First-principles data

Compound  Symmetry  System  Method  Remark  Result
Cs2Ba3Cu2Sb2S10  C2/m, monoclinic  point defect V_Cu, in the growth regime where the defect forms most readily  r2SCAN+rVV10 with HSE06 band edges  further charges may be stable; From another starting structure this defect rearranged the whole cell, so a lower form exists, its energies are upper limits, and its levels may be wrong  defect formation energy at the valence band maximum (q = +1) 0.61 eV; defect formation energy at the valence band maximum (q = -1) 0.97 eV
GePb3  Pmmn  -  HSE06 hybrid DFT  doubtful: it includes the strain energy of another functional's geometry  E_f 0.3 eV/atom
TiMnRh6  P4/mmm  -  r2SCAN meta-GGA  -  resistivity × MFP, worst axis 10.9 ×10⁻¹⁶ Ω m²
CsRb2At3  P-3m1  -  DFT-LDA  -  electron effective mass m* 0.25 m0
ScHf2Ru3  P4/mmm, tetragonal  99Ru Mössbauer spectrum  r2SCAN meta-GGA  -  mean IS (vs. metallic Ru) -0.10 mm/s
ZnBeS2  Pmc21  -  HSE06 hybrid DFT  -  ion-clamped dielectric constant 5.05; n 2.25; n_max − n_min 0.035; R (below E_g) 0.147; high-frequency polarizability α_∞ 9.26 Å³ per formula unit
LaRuAl3  Pm-3m, cubic  -  HSE06 hybrid DFT  -  calculated energy gap 0.0 eV
Ir3PtCo2  P3m1, trigonal  -  DFT (PBEsol)  -  D_calc 18.56 g cm⁻³; average nearest-neighbor distance ⟨d_NN⟩ 2.560 Å; a 2.680 Å; cell length c 12.80 Å; average distance between Co and its 12 nearest neighbours 2.590 Å
NaInO2  R-3m  -  r2SCAN meta-GGA  -  D_calc 5.70 g cm⁻³; decomposition energy ΔE_d (compound minus competing phases) -171 meV/atom; cohesive energy per atom 4.17 eV/atom
KLi3TiO4  P-1, triclinic  -  r2SCAN meta-GGA  -  distance to the convex hull 0.0 meV/atom; cohesive energy per atom 4.94 eV/atom; D_calc 2.71 g cm⁻³
Eu3Bi2S4F4  I4/mmm, tetragonal  2D form, 1L  rVV10  -  magnetic moment per atom 1.6 μ_B/atom
NaGaH4  Cmcm, orthorhombic  -  r2SCAN meta-GGA  -  shear modulus 9 GPa; elastic modulus 22 GPa
Y2CoIrGa4  Amm2  -  r2SCAN meta-GGA  -  PDOS(E_F) of yttrium 4d orbitals per eV per atom of Y 0.77; PDOS(E_F) of cobalt 3d orbitals per eV per atom of Co 1.43; PDOS(E_F) of iridium 5d orbitals per eV per atom of Ir 0.47; PDOS(E_F) of gallium 4s orbitals per eV per atom of Ga 0.042; PDOS(E_F) of gallium 4p orbitals per eV per atom of Ga 0.38
C8H4ClN2OTl  P2_1/c, monoclinic  (011) surface, outermost layer N (out of ON), subsurface half a layer of C, TlCl, O, O (out of ON) and C, from the bulk band edges  HSE06 hybrid DFT  -  conduction band minimum below the vacuum level 2.1 eV
paraelectric RbH2PO4  I-42d, tetragonal  -  HSE06+D3  -  calculated energy gap 7.5 eV
Sr2Mg12Ag5  R-3m  -  r2SCAN meta-GGA  -  ratio of absorption cross-section to particle volume for a small sphere suspended in water at wavelengths of 400 to 700 nm 19 μm²/μm³; ratio of absorption cross-section to particle volume for a small sphere suspended in water at wavelengths of 700 to 1350 nm 2.7 μm²/μm³
MgCm2IrO6  P2_1/c, monoclinic  -  r2SCAN meta-GGA  -  shortest Ir–O bond length 2.00 Å; shortest Mg–O bond length 2.04 Å; nearest-neighbour distance d(Cm–O) 2.33 Å
Ba3Fe2RhO9  P6_3mc, hexagonal  T = 300 K  r2SCAN+U  -  force from third-order IFCs as % of that from second-order IFCs at classical thermal displacements 18; percent of heat-carrying phonon scattering due to four-phonon processes 6; percentage contribution of tunneling to thermal conductivity 14
Zr2NiZn6  P-3m1  -  r2SCAN meta-GGA  -  free-carrier plasma energy without interband screening 3.46 eV; unscreened plasma energy (minimum over polarisation directions) 3.18 eV; lowest plasmon energy ħω_pl 13.87 eV; −ε_1/ε_2 at 633 nm 0.06; solar absorptivity of the opaque material 39 %; visible light transmittance of a 10 nm film 23 %
Sc6Bi2SbSe3  C2/m, monoclinic  -  r2SCAN meta-GGA  -  elastic constant C46 -9.9 GPa
Ti2VGe6  C222  neutral Ti vacancy, 36-atom cell, from the pure elements  DFT (PBEsol)  -  E_f 3.2 eV
C18H18BNO  P-1, triclinic  -  r2SCAN+rVV10  -  magnitude of C_Q(O) 10.4 MHz; maximum oxygen nuclear quadrupole resonance (NQR) frequency 2.95 MHz; N-site V_zz -3.04 ×10²¹ V/m²; η_Q(N) 0.78; magnitude of C_Q(N) 1.50 MHz; maximum nitrogen nuclear quadrupole resonance (NQR) frequency 1.42 MHz
Ba2Pd3GaSn4  P-4m2, tetragonal  -  r2SCAN meta-GGA  -  ε_2^inter(0.5 eV) 74; ε_2^inter(0.75 eV) 44; ε_2^inter(1 eV) 33; ε_2^inter(1.25 eV) 24; ε_2^inter(1.5 eV) 19; ε_2^inter(2 eV) 11
TiRuSb  Pnma, orthorhombic  -  r2SCAN meta-GGA  -  avg. Bader charge (Ti) 1.35 e; avg. Bader charge (Ru) -0.87 e; avg. Bader charge (Sb) -0.48 e
Cu3AsSe2S2  C2, monoclinic  -  r2SCANh  -  mean atomic volume 20 Å³/atom
CdZnSe2  Pmn2_1, orthorhombic  point defect H_i  HSE06 hybrid DFT  -  E(+/-) - E_VBM 1.49 eV; E_CBM - E(+/-) 0.36 eV
LiCd2GaSe4  I-4, tetragonal  -  HSE06 hybrid DFT  -  calculated energy gap 2.3 eV
NbFe2Pt  P4/mmm, tetragonal  -  r2SCAN+SOC  -  spin magnetization μ₀M 0.61 T
LiMn(SO4)F  P-1, triclinic  -  r2SCAN+U  -  T_N 18 K; magnetic transition temperature from mean-field theory (MFT) 35 K; paramagnetic Curie–Weiss temperature -35 K; magnon energy bandwidth 3.9 meV; spin-wave velocity along the fastest direction 1.8 km s⁻¹; lowest spin-wave speed c_min 0.59 km s⁻¹
KHBr2  I4/mcm  (100) surface, 10.9 Å film  HISS+SOC  -  valence band maximum below the vacuum level 7.6 eV
K3Ca2PuO6  C2/m  -  r2SCAN meta-GGA  -  hole mass along the b-axis 8.4 m0; hole eff. mass (5° from a) 24 m0
KNaPbS2  C2/m, monoclinic  -  r2SCAN+rVV10  -  electron effective mass along b 0.31 m0; electron effective mass m_e* at 8° from c 0.51 m0; m_e* (8° from a*) 1.3 m0